| Compound | Space group | System | Method | Remark | Result |
|---|---|---|---|---|---|
| CdZn3Se4 | Amm2, no. 38 | point defect Zn(i), in the growth that favours it most | r2SCAN+rVV10 with HSE06 band edges | further charges may be stable | defect formation energy of the +2 charge state for E_F at the valence band edge -0.66 eV; defect formation energy of the 0 charge state for E_F at the valence band edge 3.19 eV |
| AgGa5Se4S4 | P-42m | - | r²SCAN | signs depend on the cell's orientation | linear electrooptic coefficient r63 (ionic term) -0.71 pm/V; linear electrooptic coefficient r41 (ionic term) -0.41 pm/V |